* ordered W₀.₇₅Mo₀.₂₅TeSe [P6̄m2]: r²SCAN+rVV10 effective mass of electrons 0.71 m_0
* La₃NbO₄Se₂F₂ [Pnma]: r²SCAN shifted to the HSE06 gap calculated blueshift of the absorption onset from the bandgap 0.55 eV, direct absorption onset at α = 10 μm⁻¹ 3.73 eV, α_dir(589 nm) 0.00 per μm, ideal solar cell efficiency η (thickness L = 0.5 μm, direct absorption) 3.3 %
* amorphous Sb45Ag5Se50: r²SCAN+rVV10 (remark: a learned potential made the glass) harmonic specific heat at 500 K 0.247 J/g·K, harmonic specific heat at 600 K 0.248 J/g·K
* ordered Na₁.₅Li₁.₅TiF₆ [P1̄]: r²SCAN+U DOS effective mass md* of the conduction band 15 m_0, 300 K effective density of conduction-band states NC 1.5e+21 cm⁻³, E(next same-spin CB) − E(lowest CB) 0.00 eV, energy separation to the opposite-spin conduction band minimum 0.65 eV, mh* (DOS) 25 m_0, effective density of states at the valence band edge at 300 K 3.2e+21 cm⁻³
* Rb₂LuSbTe₄ [P2/m]: DFT (PBEsol) (remark: doubtful) effective mass of electrons 0.19 m_0
* CaTcF₆ [R3̄]: r²SCAN shifted to the HSE06 gap n(E ⊥ c) at 589 nm 1.51, RI at 589 nm (along c) 1.52
* TiCoGe [P6₃mc]: DFT (r2SCAN) average volume per atom 13.8 Å^3/atom
* Pt₂SbS₆ [C2/m]: r²SCAN+rVV10 DOS at EF with SOC 0.29 per eV per atom
* WPt2 [Immm], (001) surface, ending in Pt over W: DFT (r2SCAN) γ_surf 2.53 J/m2
* NaRuO₃ [Imma]: DFT (r2SCAN) magnetic moment per atom 0.00 μ_B/atom
* La₁₃Zn₂ [P1̄], neutral Zn-site vacancy (VZn), La-rich case, periodic cell with 30 atoms: r²SCAN+D4 ΔEf 0.54 eV
* LaGeTe3 [P21/c]: r²SCAN+rVV10 shifted to the HSE06 gap calculated blueshift of the absorption onset from the bandgap 0.33 eV, direct absorption onset at α = 10 μm⁻¹ 2.10 eV, α_dir(589 nm) 11 per μm, ideal solar cell efficiency η (thickness L = 0.5 μm, direct absorption) 21.0 %
* zinc-blende AlP [F-43m]: DFT (r2SCAN) modulus of rigidity (G) 51.6 GPa, Young's modulus 130 GPa, Poisson's ratio ν 0.26, ρ 2.34 g/cm^3, bulk modulus of elasticity 90.3 GPa, universal anisotropy index A^U 0.51 [experiment: density = 2.42 g/cm³, bulk modulus = 95 GPa]
* Ac₂Ge₂O₇ [P2₁/c], temperature: 300: Boltzmann equation in r²SCAN average phonon linewidth-to-frequency ratio at 300 K from the Boltzmann transport equation with r2SCAN 2.27 %, fractional contribution of intermode tunnelling to κph at T = 300 K from the phonon Boltzmann equation in r2SCAN 15.71 %
* Sr₂Ga₂Ge [C2/m]: DFT (r2SCAN) D(E) averaged from about 0.4 eV below to about 0.4 eV above EF 0.345 states/eV per atom
* Ru₅Ni₂Si₂Ge₂ [P3m1]: PET-OMat-S (machine-learned potential) bulk modulus 202 GPa
* MgPtAuZn [F4̄3m]: DFT (r2SCAN) C_abs/V of a small sphere in water (400–700 nm) 23 μm²/μm³, C_abs/V of a small sphere in water (700–1350 nm) 1.5 μm²/μm³
* gamma-MoC [P-6m2], +3.6% shear strain between [0001] and [11-20]: PET-OMAD-S (machine-learned potential) elastic strain energy 8.821 meV/atom, τ 7.659 GPa
* MgNi₂O₃ [Immm]: DFT (PBEsol) magnetic moment per atom 0.62 μ_B/atom
* Co₃NiAs₃S₅ [R3], Cr substitutional on Co (CrCo), 1/6 substitution: DFT (r2SCAN) substitution energy E_sub 0.07 eV
* Ti₄Ru₃Pt [Pmmm]: DFT (r2SCAN) ε1 at 633 nm 14, Im(ε) at 633 nm 26
* ZrCu₅/α-Ga₂O₃(0001) contact: r²SCAN with HSE06 band edges (remark: this method failed its lab check) n-type barrier height 0.32 eV, p-type barrier height 4.31 eV
* Sr₂Cu₃AlGe₄ [P4̄m2]: DFT (r2SCAN) R at λ = 450 nm 45 %, R at λ = 550 nm 40 %, R at λ = 633 nm 44 %, R at λ = 650 nm 46 %
* Cu7Ge2 [P21/m]: DFT (r2SCAN) ΔHf 0.01 eV per atom